Calculated properties

Within PBEsol, tetragonal AgPt2Zr (I4/mmm, #139) is found to have a density of states within about 0.2 eV of the Fermi level of 0.362 states/eV per atom, a mean Fermi velocity of 5.709 10⁵ m/s, a shear modulus (Hill average) of 84.98 GPa, a Young's modulus (Hill average) of 224.2 GPa, an elastic constant C11 of 271.1 GPa and an elastic constant C12 of 162.6 GPa. orthorhombic Cu3Au2 (Fdd2, #43) was studied in r2SCAN, where its density of states within about 0.2 eV of the Fermi level equals 0.313 states/eV per atom and its energy relative to the R-3m structure equals -54.51 meV/atom. Within r2SCAN, monoclinic Bi3PtNi (P2_1/m, #11) (at a pressure of 4 GPa) is found to have a density of states within about 0.2 eV of the Fermi level of 0.453 states/eV per atom. orthorhombic AlCuPtIr (Pmmm, #47) was studied in optB88-vdW, where its density of states within about 0.2 eV of the Fermi level equals 0.418 states/eV per atom and its mean Fermi velocity equals 4.146 10⁵ m/s. Within HISS+SOC, the (11-20) trigonal Zn2AgAu2Sr surface (P-3m1, #164) (film thickness 8.9 Å) (remark: doubtful) is found to have a density of states within about 0.2 eV of the Fermi level of 0.387 states/eV per atom. the (101) tetragonal Zn5La4Ca surface (P4/mmm, #123) (film thickness 10.8 Å) was studied in r2SCAN+rVV10 (remark: doubtful), where its density of states within about 0.2 eV of the Fermi level equals 0.921 states/eV per atom. Within r2SCAN, orthorhombic Ru3W (Imm2, #44) is found to have a density of states within about 0.2 eV of the Fermi level of 0.788 states/eV per atom and a mean Fermi velocity of 4.959 10⁵ m/s. Within r2SCAN, tetragonal Lu2SbO2 (I4/mmm, #139) (with the lattice vectors of La2SbO2) is found to have a density of states within about 0.2 eV of the Fermi level of 0.145 states/eV per atom, a Drude plasma energy (mean over directions) of 4.194 eV, a Drude plasma energy (in the basal plane) of 5.136 eV, a Drude plasma energy (along c) of 0.126 eV, a resistivity times mean free path, ρλ (mean over directions) of 28.89 10⁻¹⁶ Ω m² and a resistivity times mean free path, ρλ (in the basal plane) of 19.27 10⁻¹⁶ Ω m². trigonal AlB3P2As2 (P3m1, #156) (-2% biaxial strain parallel to (0001)) was studied in GFN1-xTB (tight binding), where its density of states within about 0.2 eV of the Fermi level equals 0.107 states/eV per atom, its energy relative to the unstrained cell equals 10.85 meV/atom and its mean in-plane stress, positive in tension equals -5.664 GPa. tetragonal ZnRh4Mg2Si (P4/mmm, #123) was studied in r2SCAN, where its density of states within about 0.2 eV of the Fermi level equals 0.287 states/eV per atom. Ti3NbCN3 (Pmm2) was studied in PBEsol, where its density of states within about 0.2 eV of the Fermi level equals 0.381 states/eV per atom, its shear modulus (Hill average) equals 198.3 GPa, its Young's modulus (Hill average) equals 487.7 GPa, its Poisson's ratio (Hill average) equals 0.230, its longitudinal speed of sound in a polycrystal equals 9.566 km/s and its transverse speed of sound in a polycrystal equals 5.668 km/s. Within PBEsol, PtAu (R-3m) is found to have a density of states within about 0.2 eV of the Fermi level of 0.602 states/eV per atom and a mean Fermi velocity of 6.408 10⁵ m/s. tetragonal AlIrMo6 (P4/mmm, #123) was studied in LDA, where its density of states within about 0.2 eV of the Fermi level equals 0.786 states/eV per atom. Within MVS, the (100) tetragonal AlPt2MgBa surface (I-4m2, #119) (film thickness 8.6 Å) (remark: doubtful) is found to have a density of states within about 0.2 eV of the Fermi level of 0.486 states/eV per atom. Within LDA, rhombohedral Pb2RuCaO6 (R-3, #148) is found to have a density of states within about 0.2 eV of the Fermi level of 0.513 states/eV per atom, a spin polarisation near the Fermi level of 14.04 % and a largest spin moment on one atom of 0.590 μB. tetragonal Mo5Hf (P4/mmm, #123) was studied in HSE06, where its density of states within about 0.2 eV of the Fermi level equals 0.414 states/eV per atom. Within r2SCAN, rhombohedral In3P2 (R-3m, #166) (with the lattice vectors of In3As2) is found to have a density of states within about 0.2 eV of the Fermi level of 0.257 states/eV per atom. Within HSE06, Cd2CoSn (P63/mmc) is found to have a density of states within about 0.2 eV of the Fermi level of 0.245 states/eV per atom. SrCuNiZn2 (Cmcm) (on the lattice of SrNiAuZn2) was studied in r2SCAN+rVV10, where its density of states within about 0.2 eV of the Fermi level equals 0.520 states/eV per atom. Within PBEsol, tetragonal Sn4CuNi (P4/mmm, #123) ([110]–[001] shear strain: +2.4%) is found to have a density of states within about 0.2 eV of the Fermi level of 0.367 states/eV per atom, an energy relative to the unstrained cell of 0.892 meV/atom and a shear stress of 0.569 GPa. Within r2SCAN+SOC, the (111) surface of Pt3In8Ga (Pm-3m) (11.1 Å film) (remark: doubtful) is found to have a density of states within about 0.2 eV of the Fermi level of 0.415 states/eV per atom. Within r2SCAN+D3(BJ)-ATM, the (111) cubic In2Y6N surface (Fm-3m, #225) (film thickness 16.6 Å) is found to have a density of states within about 0.2 eV of the Fermi level of 0.923 states/eV per atom. Within r2SCAN, hexagonal Ta2N (P6_3/mmc, #194) is found to have a density of states within about 0.2 eV of the Fermi level of 0.481 states/eV per atom. Within PBEsol, rhombohedral ordered Sr0.5Ca0.5Br (R-3m, #166) (-1.5% strain applied along the [1-100] axis) is found to have a density of states within about 0.2 eV of the Fermi level of 0.610 states/eV per atom, a mean Fermi velocity of 3.373 10⁵ m/s, an energy relative to the unstrained cell of 0.474 meV/atom and a uniaxial stress, positive in tension of -0.265 GPa. Within PBEsol, orthorhombic Cu2Ag (Cmcm, #63) ([100]–[010] shear strain: +4.5%) is found to have a density of states within about 0.2 eV of the Fermi level of 0.306 states/eV per atom, an energy relative to the unstrained cell of 5.651 meV/atom and a shear stress of 3.006 GPa. Within PBEsol+SOC, cubic CoNi4Sc (F-43m, #216) is found to have a density of states within about 0.2 eV of the Fermi level of 1.588 states/eV per atom, a largest spin moment on one atom of 1.721 μB and a largest orbital moment on one atom, in size of 0.159 μB. Within PBEsol, InAl4N2As3 (I-4m2) (on the lattice of GaAl4N2As3) is found to have a density of states within about 0.2 eV of the Fermi level of 0.127 states/eV per atom. hexagonal EuCl3 was studied in PBEsol, where its density of states within about 0.2 eV of the Fermi level equals 2.167 states/eV per atom, its spin polarisation near the Fermi level equals 98.90 % and its largest spin moment on one atom equals 6.158 μB. Within BLYP, tetragonal ordered Hf0.5Zr0.5WGe (I4mm, #107) (with the lattice vectors of HfZrV2Ge2) is found to have a density of states within about 0.2 eV of the Fermi level of 0.428 states/eV per atom. Within PBEsol, cubic ordered Sn0.5Ge0.5 (F-43m, #216) (at a pressure of 2 GPa) is found to have a density of states within about 0.2 eV of the Fermi level of 0.033 states/eV per atom. Within HSE06+D3(BJ), triclinic LiS8 (P-1, #2) (at a pressure of 1.5 GPa) is found to have a density of states within about 0.2 eV of the Fermi level of 0.182 states/eV per atom. Within optB88-vdW, B19 IrW is found to have a density of states within about 0.2 eV of the Fermi level of 0.631 states/eV per atom and a mean Fermi velocity of 5.511 10⁵ m/s.